Computed values

Q: What does r²SCAN give for a neutral sulfur vacancy in monoclinic Sr2Hf3S8 in #12 (S-rich)?
A: The formation energy is 4.28 eV.

Task: estimate the r²SCAN result for a neutral yttrium vacancy in monoclinic Y4C7 in #14 (in the yttrium-rich limit, 4e position at fractional coordinates 0.13, 0.2, 0.79).
Answer: formation energy 5.09 eV

Task: estimate the r2SCAN+U result for a neutral fluorine vacancy in monoclinic CrF2 in #14 (F-rich).
Answer: formation energy 5.72 eV

Q: What does PET-OMat-S (machine-learned potential) give for neutral helium in an interstitial position in hexagonal MnPd3 in #194 (Pd-rich environment, 24 atoms per supercell)?
A: The formation energy is 7.16 eV.

Q: What does TPSS give for a neutral Sc vacancy in rock-salt ScN in Fm-3m (32-atom cell, N-rich) (remark: doubtful: it includes the strain energy of another functional's geometry)?
A: The formation energy is 5.57 eV.

Task: estimate the HSE06 result for a neutral strontium antisite on the barium site (site 1 of 2) in monoclinic Ba2SrPbSe4 in #10 (32-atom cell, chemical potentials of the pure elements) (remark: doubtful: it includes the strain energy of another functional's geometry).
Answer: formation energy 0.10 eV

Q: What does HSE06 give for a neutral Ag-on-Hf antisite in HfAgZn in P-62m (27-atom cell, from the pure elements) (remark: doubtful: it includes the strain energy of another functional's geometry)?
A: The formation energy is 0.62 eV.

Q: What does PBEsol give for a neutral yttrium vacancy in monoclinic Y2GaSnGe in #11 (30-atom cell, chemical potentials of the pure elements)?
A: The formation energy is 3.74 eV.

Task: estimate the BEEF-vdW result for a neutral boron vacancy in tetragonal Mg2Ir5ZnB2 in #127 (40-atom cell, chemical potentials of the pure elements) (remark: doubtful: it includes the strain energy of another functional's geometry).
Answer: formation energy 1.93 eV

Q: What does r²SCAN give for a neutral indium vacancy in orthorhombic Ca2InN in #63 (In-rich)?
A: The formation energy is 1.37 eV.

Task: estimate the r2SCAN+U result for a neutral vanadium vacancy in tetragonal Mn2VF6 in #136 (V-rich).
Answer: formation energy 2.83 eV

Q: What does r2SCAN+SOC give for the neutral selenium self-interstitial in tetragonal La2AsSe in #123 (32-atom cell, chemical potentials of the pure elements) (remark: doubtful: it includes the strain energy of another functional's geometry)?
A: The formation energy is 0.88 eV.